First-principles data

La2V3Ge4Si [Ibam] / DFT-PBE / unit cell volume 774.4 Å³ / number of atoms in the cell 40 / volume per atom 19.36 Å³
Ba2ZnSeO6 [Fm-3m] / vdW-DF3-opt2 / unit cell volume (Z = 4) 514.9 Å³